{"formula": "CrLiGeTe3", "sg": "P21/m, no. 11", "xc": "HSE", "calculated E_g [eV]": 0.8}